First-principles data

DFT (PBE) predicts that NaBaPt (space group F-43m) has a unit-cell volume (Z = 4) of 396.2 Å³.
MACE-MPA-0 (machine-learned potential) predicts that Sr₂ZrRuO₆ (space group I4/m) has a unit cell volume of 269.6 Å³, a number of atoms in the cell of 20 and a volume per atom of 13.48 Å³.
PET-OMAD-S (machine-learned potential) predicts that Sn₃GeSi₃ (space group Cm) has a cell volume V of 727.4 Å³ and a number of atoms in the cell of 28.
PET-OMat-S (machine-learned potential) gives Ta3MoN2 (space group P3m1) a unit-cell volume (6 atoms) of 79.58 Å³.
HSE06 hybrid DFT gives Pt (space group R-3m) a volume of the conventional unit cell (hexagonal axes, 9 atoms) of 137.1 Å³ and a volume per atom of 15.23 Å³.
r2SCAN meta-GGA gives TaAu3 (space group P4/mmm) a volume of the conventional unit cell of 69.91 Å³ and a number of atoms in the cell of 4.
DFT (PBEsol) predicts that InB₂P₂As (space group P3m1) has a conventional cell volume (Z = 1) of 96.71 Å³ and a volume per atom of 16.12 Å³.
r2SCAN meta-GGA gives KLa₂NbO₆ (space group P-31m) a unit-cell volume (10 atoms) of 212.6 Å³.
CHGNet 0.3.0 (machine-learned potential) gives rock-salt HfC (space group Fm-3m) a conventional cell volume of 100.5 Å³ and a number of formula units Z of 4.
r2SCAN meta-GGA predicts that ScMn₄Ga₈ (space group I4/mmm) has a unit cell volume (26 atoms) of 392.9 Å³.
r2SCAN meta-GGA predicts that CaNi3Ga2 (space group P6/mmm) has a conventional cell volume of 266.4 Å³ and a number of atoms in the cell of 18.
r2SCAN meta-GGA predicts that NiCu (space group Amm2) has a unit cell volume of 131.2 Å³ and a number of formula units Z of 6.
DFT (PBEsol) predicts that HfInSe (space group P4/nmm) has a unit cell volume (Z = 2) of 124.6 Å³.
r²SCAN+U predicts that NaCo2O4 (space group P21/m) has a cell volume of 151.5 Å³ and a number of atoms in the cell of 14.
r2SCAN meta-GGA gives In₄C (space group Pmma) a unit cell volume (40 atoms) of 937.2 Å³.
r2SCAN meta-GGA predicts that Ti₃VFe₄ (space group P4/mmm) has a conventional cell volume (Z = 1) of 106.5 Å³.
DFT (PBEsol) gives BeFeCoSi (space group F-43m) a unit-cell volume (16 atoms) of 150.1 Å³.
r2SCAN meta-GGA gives ordered Ga₀.₅Al₀.₅P₀.₂₅Sb₀.₇₅ (space group Pm) a volume of the unit cell of 215.0 Å³ and a number of atoms in the cell of 8.
BEEF-vdW gives TaFeCoSi (space group F-43m) a unit cell volume (16 atoms) of 202.4 Å³.
DFT (PBEsol) gives Ru₃PtNi₃Ge₄ (space group P3m1) a conventional cell volume (11 atoms) of 150.9 Å³.
r2SCAN meta-GGA gives Be4PbAs3 (space group P4/mmm) a volume of the unit cell (Z = 1) of 134.2 Å³.
MACE-MPA-0 (machine-learned potential) predicts that Os₂AlInO₈ (space group P-1) has a unit cell volume of 133.5 Å³ and a number of formula units Z of 1.
HISS predicts that ordered In₀.₅Ga₀.₅BP₂ (space group Amm2) has a unit-cell volume (16 atoms) of 264.1 Å³ and a volume per atom of 16.51 Å³.
r²SCAN+U predicts that RbVF₃ (space group Fd-3m) has a unit cell volume (Z = 16) of 1332 Å³.